DFT results

r²SCAN+rVV10 with HSE06 band edges predicts that the hexagonal AlN(112̄0)/tetragonal HfO₂(100) heterointerface has a valence offset (film less substrate) of 1.35 eV and a conduction offset (film less substrate) of 0.69 eV.
r²SCAN+rVV10 with HSE06 band edges predicts that the cubic KMgF₃(110)/tetragonal Ga₂AsP(100) [zincblende (110)] heterointerface, fit 2 has a valence offset (film less substrate) of -6.60 eV and a conduction offset (film less substrate) of 1.44 eV.
r²SCAN+rVV10 with HSE06 band edges gives the cubic CdTe(111)B/trigonal BaMg₂Sb₂(0001) heterointerface a valence offset (film less substrate) of -0.46 eV and a conduction offset (film less substrate) of -0.33 eV.
r²SCAN+rVV10 with HSE06 band edges predicts that the orthorhombic SrGd₂O₄(001)/cubic InP(110) heterointerface (remark: 4f levels left out) has a valence offset (film less substrate) of -1.36 eV and a conduction offset (film less substrate) of 2.34 eV.
r²SCAN+rVV10 with HSE06 band edges gives Fm-3m PbSe(100) on P63/mmc GaS(0001) a valence offset (film less substrate) of 1.63 eV.
DFT-HSE06 predicts that the cubic GaSb(100)/cubic CdSe(100) heterointerface, fit 3 has a valence offset (film less substrate) of 1.22 eV.
r²SCAN+rVV10 with HSE06 band edges gives the hexagonal SrIn₂P₂(0001)/cubic AgBr(100) heterointerface, fit 3 a valence offset (film less substrate) of 1.76 eV and a conduction offset (film less substrate) of 0.820 eV.
r²SCAN+rVV10 with HSE06 band edges predicts that P31c Si3N4(10-10) on R3c BiAlO3(11-20) has a valence offset (film less substrate) of 1.32 eV.
r²SCAN+rVV10 with HSE06 band edges predicts that P3121 AlPO4(0001) on P4/mmm Ca3BN3(110) has a valence offset (film less substrate) of -5.30 eV and a conduction offset (film less substrate) of 1.25 eV.
r²SCAN+rVV10 with HSE06 band edges predicts that the hexagonal Al₅C₃N(0001)/cubic BP(111)B heterointerface has a valence offset (film less substrate) of -1.32 eV and a conduction offset (film less substrate) of -0.97 eV.
r²SCAN+rVV10 with HSE06 band edges predicts that the tetragonal AlInP₂(100) [zincblende (110)]/rhombohedral CaGa₂As₂(112̄0) heterointerface has a valence offset (film less substrate) of -1.77 eV and a conduction offset (film less substrate) of 0.01 eV.
r²SCAN+rVV10 with HSE06 band edges gives P42/mnm FeGa3(001) on F-43m InAs(100) a valence offset (film less substrate) of 0.00494 eV and a conduction offset (film less substrate) of 0.635 eV.
r²SCAN+rVV10 with HSE06 band edges predicts that the cubic SiGe(110)/cubic AgCl(110) heterointerface, fit 2 has a valence offset (film less substrate) of 1.17 eV and a conduction offset (film less substrate) of -0.184 eV.
r²SCAN+rVV10 with HSE06 band edges gives the hexagonal ZnO(101̄0)/hexagonal BeO(0001)A heterointerface a valence offset (film less substrate) of 0.93 eV and a conduction offset (film less substrate) of -6.14 eV.
r²SCAN+rVV10 with HSE06 band edges gives P42/nmc HfO2(001) on R-3c IrF3(10-14) a valence offset (film less substrate) of -2.00 eV and a conduction offset (film less substrate) of 1.08 eV.
r²SCAN+rVV10 with HSE06 band edges gives the hexagonal GaS(0001)/orthorhombic BaCl₂(001) heterointerface a valence offset (film less substrate) of 0.996 eV and a conduction offset (film less substrate) of -2.98 eV.